Computed values

Ti_i in 1T-titanium disulphide [P-3m1] was studied in r²SCAN+rVV10 with HSE06 band edges (remark: further charges may be stable; Its formation energy is below zero at every Fermi level, so either the crystal takes up this defect in bulk, or a competing phase that would limit it isn't listed), where its charge-state transition level (4+/3+) referenced to the VBM equals 0.59 eV, its charge-state transition level (4+/3+) under the CBM equals 0.04 eV, its charge-state transition level (3+/2+) referenced to the VBM equals 0.60 eV, its charge-state transition level (3+/2+) under the CBM equals 0.02 eV, its charge-state transition level (2+/+) referenced to the VBM equals 0.61 eV and its charge-state transition level (2+/+) under the CBM equals 0.01 eV.
Within r²SCAN, AgAuZn14 [Amm2] is found to have a partial DOS of Ag 4d states at EF per eV and Ag atom of 0.033, a partial DOS of Au 5d states at EF per eV and Au atom of 0.046 and a partial DOS of Zn 3d states at EF per eV and Zn atom of 0.005.
Within r²SCAN+U, LaNiB3O7 [Cmme] is found to have a number of 5d electrons per lanthanum atom in filled states of 1.0, an occupied La 5d band center relative to the valence band maximum of -3.79 eV, a number of 4f electrons per lanthanum atom in filled states of 0.2, an occupied La 4f band center relative to the valence band maximum of -2.63 eV, a number of 3d electrons per nickel atom in filled states of 8.2 and an occupied Ni 3d band center relative to the valence band maximum of -2.48 eV.
Li2RhGa [F-43m] was studied in PBEsol+DMFT, where its max. long-lived d moment (PM state) equals 0.051 Bohr magnetons, its largest equal-time local magnetic moment of any d shell equals 1.087 Bohr magnetons and its mass enhancement factor equals 1.055.